First-principles data

HfGeN2O in I4mm, tetragonal by optB88-vdW+U => unit cell volume 155.4 Å³, number of atoms in the cell 10
Al7InP3As2Sb3 in Pm, monoclinic by PBEsol => unit cell volume 395.8 Å³, number of formula units Z 1
rock-salt AlP in Fm-3m by r2SCAN+rVV10 => cell volume V 128.0 Å³, number of formula units Z 4
SrAgTe2S4 in I-42m, tetragonal by r2SCAN => cell volume 389.1 Å³, number of formula units Z 2, volume per atom 24.32 Å³
CsLiCoSe2 in I-4m2 by r2SCAN+rVV10 => volume of the unit cell 247.5 Å³, number of atoms in the cell 10
cooperite (PtS) by GFN1-xTB (tight binding) (remark: doubtful: it relaxed to a cell whose proportions differ from the given one's by over 8%) => volume of the conventional unit cell (Z = 2) 74.54 Å³
gallium antimonide GaSb by LDA => unit-cell volume (8 atoms) 221.3 Å³
calcium boride CaB6 in Pm-3m, cubic by r2SCAN => volume of the conventional unit cell (7 atoms) 70.86 Å³, volume per atom 10.12 Å³
CsKSn2As2 in P3m1 by PBEsol => volume of the conventional unit cell 197.6 Å³, number of atoms in the cell 6
Bi2SSe2 in R3m by SevenNet-l3i5+D3(BJ) (machine-learned potential) => volume of the unit cell (hexagonal axes) 406.8 Å³, number of formula units Z 3, volume per atom 27.12 Å³
Cs2Hg3S4 in Ibam by PBE+D3 => unit-cell volume 1058 Å³, number of formula units Z 4
RbKI2 in Fm-3m by r2SCAN => volume of the unit cell 665.8 Å³, number of atoms in the cell 16, volume per atom 41.61 Å³
intermetallic FePt4 in I4/m, tetragonal by HSE12 => unit cell volume (10 atoms) 149.0 Å³
intermetallic Pd4PtAg4 in I4/mmm, tetragonal by r2SCAN => unit cell volume 285.7 Å³, number of atoms in the cell 18
RbB2AsO6 in Pna2_1, orthorhombic by r2SCAN => volume of the conventional unit cell (Z = 4) 572.4 Å³
intermetallic Ti3TaIn2 in P4/mmm, tetragonal by MACE-MPA-0 (machine-learned potential) => unit cell volume (6 atoms) 112.8 Å³